| Crystal | Space group | Theory | Result |
|---|---|---|---|
| tetragonal aluminium orthovanadate | I-4 | DFT-r2SCAN | volume of the conventional unit cell (Z = 2) 244.2 Å³ |
| orthorhombic CoWGe | Pnma | MACE-MPA-0 (machine-learned potential) | cell volume V (Z = 4) 159.2 Å³; volume per atom 13.27 Å³ |
| cubic AgYbSb | F-43m | DFT-PBEsol | cell volume (Z = 4) 297.2 Å³; volume per atom 24.76 Å³ |
| tetragonal Ir2RuW | P4/mmm | DFT (LDA) | unit cell volume (Z = 1) 55.48 Å³ |
| Ca2CdH6 | I4/mmm | MS2 | unit cell volume (18 atoms) 205.4 Å³ |
| monoclinic tetrachlorotitanium | P2/c | MACE-MPA-0+D3(BJ) (machine-learned potential) | cell volume V 261.3 Å³; number of atoms in the cell 10 |
| RhCu7Al6 | R3m | DFT-r2SCAN | conventional cell volume (hexagonal axes) 534.7 Å³; number of formula units Z 3 |
| K4Cu4SeS3 | Imm2 | PET-OMAD-S+D3(BJ) (machine-learned potential) | conventional cell volume 487.2 Å³; number of atoms in the cell 24 |
| hexagonal CdBaBO3F | P-6 | MS1 | volume of the conventional unit cell 107.0 Å³; number of atoms in the cell 7 |
| HfSiC2 | P3m1 | MACE-MPA-0 (machine-learned potential) | unit cell volume (12 atoms) 156.9 Å³ |
| monoclinic TiLiSi2O6 | C2/c | DFT-PBEsol | unit-cell volume 419.2 Å³; number of formula units Z 4 |
| NaCl-type stannous selenide | - | vdW-DF3-opt2 | unit cell volume (Z = 4) 218.0 Å³ |
| monoclinic BiYLa2Te2 | C2 | BEEF-vdW | unit cell volume (12 atoms) 407.6 Å³ |
| orthorhombic GeZrO4 | Cmmm | PW91 | cell volume (Z = 2) 139.3 Å³ |
| rhombohedral PdCoFe2 | R3m | PET-OMat-S (machine-learned potential) | volume of the unit cell (hexagonal axes) 151.9 Å³; number of atoms in the cell 12; volume per atom 12.66 Å³ |
| K3SmAs2S8 | C2/c | optB86b-vdW | volume of the unit cell (56 atoms) 1510 Å³; volume per atom 26.97 Å³ |